Calculated properties

Calculations on beta-GeS2 [P21/c] with DFT (PBEsol) yield a cell volume (48 atoms) of 1293 Å³.
Calculations on sodium copper oxide (Na3Cu5O4) [Cm] with DFT (PBEsol) yield a cell volume of 327.2 Å³, a number of atoms in the cell of 24 and a volume per atom of 13.63 Å³.
With DFT (PBE), we obtain for B2 RuAl a cell volume of 27.30 Å³ and a number of atoms in the cell of 2.
Calculations on intermetallic La4IrCu [P21/m] with r2SCAN meta-GGA yield a cell volume of 356.9 Å³, a number of formula units Z of 2 and a volume per atom of 29.74 Å³.
With r2SCAN meta-GGA, we obtain for zirconium nickel antimonide (ZrNi6Sb) [P4/mmm] a cell volume of 101.6 Å³, a number of formula units Z of 1 and a volume per atom of 12.70 Å³.
Calculations on D022 NbAl3 [I4/mmm] with HSE06 hybrid DFT yield a cell volume of 125.7 Å³ and a number of formula units Z of 2.
With PET-OMat-S (machine-learned potential), we obtain for CoPtGeSi [P4mm] a cell volume (4 atoms) of 55.59 Å³.
Calculations on C4H4BI3N2 [P-1] with PET-MAD-S 1.6+D3(BJ) (machine-learned potential) yield a cell volume of 484.1 Å³, a number of atoms in the cell of 28 and a volume per atom of 17.29 Å³.
With DFT-LDA, we obtain for silver niobium oxide (AgNbO3) [P4mm] a cell volume of 59.77 Å³ and a number of atoms in the cell of 5.
With PBEsol+D3, we obtain for cadmium zinc oxide (CdZnO2) [C2/m] a cell volume (8 atoms) of 88.93 Å³.
Calculations on indium niobium oxide (InNbO3) [R3m] with r2SCAN+D3(BJ) yield a cell volume (hexagonal axes, Z = 3) of 202.9 Å³ and a volume per atom of 13.53 Å³.
Calculations on Cu2CdGeSe3Te [Cm] with DFT (PBEsol) yield a cell volume of 382.2 Å³ and a number of atoms in the cell of 16.